First-principles data

1. HfCoAl (space group P-62m): r2SCAN avg. Bader vol. (Hf) 14.2 Å^3, avg. Bader vol. (Co) 21.7 Å^3, avg. Bader vol. (Al) 10.1 Å^3
2. vanadium monotelluride (space group P4/nmm): r²SCAN+rVV10 avg. Bader vol. (V) 13.6 Å^3, avg. Bader vol. (Te) 37.3 Å^3